First-principles data

OsOCl3 in P42/mnm; hybrid DFT (HSE06); computed bandgap: 1.4 eV
AlCuNiNb in F-43m; DFT (r2SCAN); mean Nb Bader volume: 14.0 Å3; mean Ni Bader volume: 16.4 Å3; mean Cu Bader volume: 15.3 Å3; mean Al Bader volume: 8.4 Å3
SrHfGe2O7 in C2, at 300 K; DFT (r2SCAN); median heat-carrier speed in the most thermally conductive direction: 2.5 km s⁻¹; median phonon scattering time for heat-carrying modes in the direction of best heat conduction: 6.4 ps
Sc4AsSb3 in Cmmm, Bi incorporated on the As sublattice, 1/4 substitution; DFT (r2SCAN); density of states N(E) averaged over approximately E_F ± 0.4 eV: 0.168 states/eV per atom
Fe9Ge in C2/m; DFT-PBEsol; minimum optical phonon frequency ω_min at the Γ point (imaginary modes negative): 140.4 cm⁻¹
AlZn2IrSc4 in R-3m; DFT (r2SCAN) (remark: metallic, and in good metals electrons carry most of the heat); B/G: 1.98; longitudinal sound velocity: 5.24 km s⁻¹; transverse wave speed c_T: 2.88 km s⁻¹; v_m: 3.21 km s⁻¹; Debye temperature (Θ_D): 364 K; minimum lattice thermal conductivity: 0.89 W/(m K)
Al8Zr3Hf in P3m1; DFT (r2SCAN); shortest Al–Al distance: 2.57 angstrom; shortest Hf–Al distance: 3.09 angstrom; shortest Zr–Al distance: 3.09 angstrom
La2Sr2O5 in Cmcm; DFT (r2SCAN); computed E_g^dir: 3.62 eV
Hf2NiGeTe5 in R3m; r²SCAN+rVV10; total magnetic moment per atom: 0.0 μ_B/atom
NiP2O7 in P-1; r²SCAN+U; electron mass 4° off the [1−1−1] direction: 0.38 mₑ; electron mass 7° off the [1−11] direction: 2.1 mₑ; electron mass 20° off the [110] direction: 4.7 mₑ
MnFe4Pt3 in Pmm2; PBEsol+DMFT (remark: not the ground state); largest long-lived d-shell local moment in the paramagnetic state: 2.733 μB; maximum short-time (τ = 0) d-shell moment: 3.184 μB
AgYCa2Se4 in P2/m, neutral Ag vacancy, 32-atom supercell, referenced to the pure elements; AM05 (remark: doubtful: it includes the strain energy of another functional's geometry); defect formation energy: 0.4 eV
C10H16Ga2 in P21/c; r²SCAN+rVV10; electron band mass: 1.50 mₑ
Sn3PbO8 in P2/m; DFT (r2SCAN); total magnetic moment per atom: 0.0 μ_B/atom
BeGdRbF6 in P21/m; DFT (r2SCAN); total magnetic moment per atom: 0.8 μ_B/atom
RhS2Br12 in R-3m; r²SCAN+rVV10; volume: 34 Å^3/atom
CdBaCs2Br6 in P21/c; r²SCAN+rVV10; shortest Cd–Br distance: 2.77 angstrom; shortest Ba–Br distance: 3.14 angstrom; shortest Cs–Br distance: 3.60 angstrom
Ti3W4B8 in Imm2; DFT (r2SCAN); D_calc: 10.79 g cm⁻³; ΔE vs. competing phases: 12 meV/atom; cohesive energy of the solid: 7.13 eV atom⁻¹; electronic DOS g(E_F): 0.26 per eV per atom
Ca3YTe4 in Cmmm, (201) surface; r²SCAN+rVV10; specific surface energy: 0.5 J/m2
RaTiP2O8 in C2/m; DFT (r2SCAN); computed bandgap: 3.1 eV
CsW2(NO2)F14 in P-1, (01-1) surface; r²SCAN+rVV10 (remark: perhaps lowered by a distortion); specific surface energy: 0.2 J/m2
PtAu5 in C2/m; DFT (r2SCAN); elastic stiffness constant C11: 221 GPa; elastic stiffness constant C12: 150 GPa; elastic stiffness constant C13: 152 GPa; elastic stiffness constant C22: 180 GPa; elastic stiffness constant C23: 162 GPa; elastic stiffness constant C33: 201 GPa
Sn5Ge2Si3 in Imm2, (100) in-plane biaxial strain of -2.4%; DFT (r2SCAN); longest Si–neighbour distance in the first coordination sphere: 2.596 angstrom; strain perpendicular to the (100) plane: 1.969 %
Al3InAs4 in P-43m, As 3d5/2 photoelectron line; hybrid DFT (HSE06); binding energy below the valence band edge: 39.57 eV
Nb2HfScC4 in R3m; DFT (r2SCAN); computed bandgap: 0.0 eV
Bi3Se4 in R-3m; SOGGA; density of states N(E) averaged over approximately E_F ± 0.2 eV: 0.379 states/eV per atom
CuPtMg4 in I422; hybrid DFT (HSE06); density of states N(E) averaged over approximately E_F ± 0.4 eV: 0.348 states/eV per atom
InS in R3m, O on S's site, site 3a at 0 0 0.5, in the growth that favours it most; r²SCAN+rVV10 with HSE06 band edges; ΔH_f (E_F = E_VBM + E_g/2): 0.75 eV
TiSr2O3F2 in P4/nmm, 300 K; DFT (r2SCAN); median mean free path of heat-carrying phonons: 5.0 nm; median v_g (heat carriers): 2.8 km s⁻¹; median τ_ph (heat carriers): 2.3 ps
Zr3O3N2 in Cm, C incorporated on the N sublattice, at (0.09, 0, 0.18), Wyckoff 2a; r²SCAN with HSE06 band edges (remark: further charges may be stable); PL FWHM (300 K, electron capture, initial charge 0): 0.52 eV
Fd-3m Si(111) on P-3m1 Pr2O3(01-11), fit 3; r²SCAN+rVV10 with HSE06 band edges (remark: 4f levels left out); valence-band edge of Si above that of Pr2O3: 2.74 eV; conduction-band edge of Si above that of Pr2O3: -1.34 eV [observed: the interface of Si with Pr2O3: valence band offset 1.1 eV (in size, film, XPS), conduction band offset 1.1 eV (Pr2O3's edge is the higher)]
O1-nickel(IV) oxide, uniaxial strain ε = +3% along [0001]; HSE06+D3; computed bandgap: 2.8 eV